First-principles data

Sn₃Ge₃N₈ (C2); DFT (PBE); unit cell volume 374.5 Å³; number of formula units Z 2
AlRhPu (P6̄2m); HSE06 hybrid DFT (remark: not the ground state; doubtful: it relaxed to a cell whose proportions differ from the given one's by over 8%); cell volume (Z = 3) 177.1 Å³
IrBe2 (P4/nmm); DFT (PBEsol); unit cell volume (Z = 2) 59.28 Å³
Sc₄AsS₄ (I4/m); r2SCAN meta-GGA; unit cell volume (18 atoms) 364.1 Å³; volume per atom 20.23 Å³
ordered Ge₀.₅Sn₀.₅O₂ (P4̄m2); SevenNet-l3i5 (machine-learned potential); unit cell volume (6 atoms) 67.30 Å³; volume per atom 11.22 Å³
NiMnS₂ (Fd3̄m); MACE-MPA-0 (machine-learned potential); unit cell volume 947.8 Å³; number of atoms in the cell 64
AgAlSiTe4 (I-4); r2SCAN+rVV10; unit cell volume (Z = 2) 424.9 Å³; volume per atom 30.35 Å³
Cu₄As₇TeO₂₄ (Pmm2); r2SCAN meta-GGA; unit cell volume (Z = 1) 351.0 Å³; volume per atom 9.750 Å³
SnZnAg₂Ba (Imm2); r2SCAN meta-GGA; unit-cell volume 248.8 Å³; number of formula units Z 2
Al₂Sc₄As₅Se (P1); SOGGA; unit cell volume (Z = 1) 231.6 Å³
CdPt₃Sr₂Sb₄ (P4̄m2); r2SCAN+SOC; unit-cell volume (10 atoms) 242.6 Å³
YCu2ScS4 (Pm); r2SCAN meta-GGA; unit-cell volume 153.3 Å³; number of atoms in the cell 8
RbAlF4 (P4/mbm); r2SCAN meta-GGA; volume of the unit cell (Z = 2) 164.3 Å³
Nb₄Li₂O₁₁ (C2/m); SevenNet-0+D3(BJ) (machine-learned potential); volume of the unit cell (34 atoms) 457.0 Å³
TiGa₂S₅ (P2/c); r2SCAN+rVV10; cell volume V (64 atoms) 1329 Å³
CSi₇ (I4̄2m); DFT (PBE); volume of the unit cell (Z = 2) 278.1 Å³; volume per atom 17.38 Å³
Cs₄Br₃I (Cmmm); HSE06 hybrid DFT; volume of the conventional unit cell 835.1 Å³; number of formula units Z 2; volume per atom 52.20 Å³
NbSe₅ (Cmcm); r2SCAN+D4; unit cell volume (24 atoms) 604.8 Å³; volume per atom 25.20 Å³
In₄Th₃ (R3̄); DFT (PBE); unit cell volume (hexagonal axes) 1210 Å³; number of atoms in the cell 42
VMgI₃Br (C2/m); PET-OMat-S+D3(BJ) (machine-learned potential); unit cell volume (Z = 4) 736.0 Å³; volume per atom 30.66 Å³
elpasolite CrNaRb₂F₆; DFT (PBE); unit-cell volume (Z = 4) 627.6 Å³
MoBi₂O₆ (Cmce); r2SCAN meta-GGA; unit-cell volume (Z = 4) 481.3 Å³; volume per atom 13.37 Å³
Y₂SSeH₂ (P3̄m1); MACE-MPA-0+D3(BJ) (machine-learned potential); cell volume 94.28 Å³; number of atoms in the cell 6
Ru₂MgSi (Cmcm); r2SCAN meta-GGA; unit-cell volume 226.7 Å³; number of formula units Z 4